orthorhombic Ti₂NbVSe₈ (Pmmm) / DFT (PBE) (remark: another spin order may be lower) / total magnetic moment 1.30 μB/formula unit
trigonal ScTiO (P3m1) / DFT (r2SCAN) (remark: the magnetic order is undecided) / total magnetic moment 0.00 μB/formula unit
tetragonal La₂Rh₄FeAs₃ (P4̄m2) / HSE03 (remark: another spin order may be lower) / total magnetic moment 3.24 μB/formula unit
tetragonal Hf₂Rh₂BiAs (P4̄m2) / DFT (r2SCAN) / total magnetic moment 0.00 μB/formula unit
orthorhombic Sc₅Cr (Cmmm) / hybrid DFT (HSE06) (remark: not the ground state) / total magnetic moment 0.87 μB/formula unit
BaNi4TlAs4 (Cmmm) / DFT (r2SCAN) / total magnetic moment 0.00 μB/formula unit
monoclinic ZnSnN₂ (zinc tin nitride) (Pm) / DFT (r2SCAN) / total magnetic moment 0.00 μB/formula unit
VCuZn3 (C2/m) / DFT (r2SCAN) / total magnetic moment 0.00 μB/formula unit
orthorhombic RbHfON (Pbca) / r²SCAN+rVV10 / total magnetic moment 0.00 μB/formula unit
monoclinic Co₅Pt (Cm) / DFT (r2SCAN) / total magnetic moment 9.60 μB/formula unit
orthorhombic KNaMoO₄ (Fdd2) / DFT (PBEsol) / total magnetic moment 0.00 μB/formula unit
hexagonal Ba₃SnN (P6₃/mmc) / DFT (r2SCAN) / total magnetic moment 0.84 μB/formula unit
orthorhombic MoPt₂Si₃ (Pmc2₁) / DFT (PBE) / total magnetic moment 0.00 μB/formula unit
hexagonal strontium nickelate (P6₃/mmc) / hybrid DFT (HSE06) / total magnetic moment 0.00 μB/formula unit
cubic V₆GaSb (Pm3̄) / DFT (r2SCAN) (remark: the magnetic order is undecided) / total magnetic moment 1.4 μB/formula unit
orthorhombic K₂Mn₂CrS₄ (Ibam) / r²SCAN+rVV10 / total magnetic moment 0.00 μB/formula unit
Ga3Al4 (R-3m) / DFT (r2SCAN) / total magnetic moment 0.00 μB/formula unit
LuZrN2 (R-3m) / DFT (r2SCAN) / total magnetic moment 0.00 μB/formula unit
hexagonal Ta₃SiB₄ (P6̄m2) / DFT (r2SCAN) / total magnetic moment 0.00 μB/formula unit
triclinic LiBiBeO₃ (P1̄) / DFT (r2SCAN) / total magnetic moment 0.00 μB/formula unit
cubic Mg₂GeO₄ (magnesium orthogermanate) (Fd3̄m) / hybrid DFT (HSE06) / total magnetic moment 0.00 μB/formula unit
CrB-type LuGa / DFT (r2SCAN) (remark: the magnetic order is undecided) / total magnetic moment 0.19 μB/formula unit
perovskite terbium manganite / r²SCAN+U (remark: 4f moments left out) / total magnetic moment 4.0 μB/formula unit
VFe4 (I4/mmm) / DFT (r2SCAN) (remark: doubtful; another spin order may be lower) / total magnetic moment 8.17 μB/formula unit
V5Ga2B2C (R-3m) / DFT (r2SCAN) / total magnetic moment 0.00 μB/formula unit
cubic GdRuZn₂ (Fm3̄m) / DFT (r2SCAN) / total magnetic moment 8.01 μB/formula unit
tetragonal BaLaFe₂O₅ (P4/mmm) / DFT (r2SCAN) / total magnetic moment 0.00 μB/formula unit
orthorhombic Ru₃Al₂Si₄ (Cmcm) / DFT (r2SCAN) / total magnetic moment 0.00 μB/formula unit
cubic Cs₂LaIO₆ (Fm3̄m) / DFT (PBE) / total magnetic moment 0.00 μB/formula unit
MgBe12C5N2 (R-3m) / r²SCAN+rVV10 / total magnetic moment 0.00 μB/formula unit
tetragonal Cs₂PtO₄ (I4/mmm) / r²SCAN+rVV10 / total magnetic moment 0.00 μB/formula unit
monoclinic KNaSi₈ (P2/m) / r²SCAN+rVV10 / total magnetic moment 0.00 μB/formula unit